formula; space group; functional; remark; result
orthorhombic Li₂Mo₂O₅(SeO₃)₂; No. 31; MS2; -; volume of the unit cell (204 atoms) 2670 Å³
monoclinic HgReCl₆; No. 5; r2SCAN+rVV10; -; "unit cell volume 416.6 Å³; number of atoms in the cell 16; volume per atom 26.04 Å³"
tetragonal TiTa₂W; No. 123; DFT-LDA; -; unit-cell volume (4 atoms) 65.36 Å³
monoclinic Si₇C₃; No. 8; DFT (PBEsol); -; "unit cell volume 275.3 Å³; number of formula units Z 2"
trigonal Ge₂SSe₃; No. 156; PBE+D3(BJ); -; "unit-cell volume (6 atoms) 129.2 Å³; volume per atom 21.54 Å³"
MnSc2O4; Fd-3m; r2SCAN+U; -; cell volume (56 atoms) 691.0 Å³
tetragonal Cu₃Hg₃Be₃Al₂BTe₁₂; No. 82; r2SCAN meta-GGA; -; unit cell volume (Z = 2) 1295 Å³
monoclinic AgScF₆; No. 14; r2SCAN meta-GGA; -; "cell volume V 236.2 Å³; number of atoms in the cell 16; volume per atom 14.76 Å³"
AgMn12Se12At; R3; HSE06 hybrid DFT; -; "conventional cell volume (hexagonal axes, 78 atoms) 2076 Å³; volume per atom 26.61 Å³"
CsCl-type IrGa; No. 221; PET-OMat-S (machine-learned potential); -; "cell volume 28.60 Å³; number of formula units Z 1"
triclinic Ag₇Cd₄ZnGe₄S₁₆; No. 1; r2SCANh; -; conventional cell volume (Z = 1) 735.0 Å³
tetragonal PbTiO₃; -; DFT (PBE); doubtful: it relaxed to a cell whose proportions differ from the given one's by over 8%; "unit-cell volume 70.28 Å³; number of formula units Z 1; volume per atom 14.06 Å³"
monoclinic MgCd₂Cl₆; No. 12; r2SCAN+D3(BJ); -; volume of the conventional unit cell (18 atoms) 432.2 Å³
orthorhombic Li₃FeN₂; No. 72; r2SCAN meta-GGA; -; unit cell volume (24 atoms) 220.1 Å³
cubic VIr₃; No. 221; optB88-vdW; -; "cell volume V 56.38 Å³; number of atoms in the cell 4; volume per atom 14.10 Å³"
cubic LiGdPdGe; No. 216; DFT (PBE); -; cell volume (16 atoms) 285.0 Å³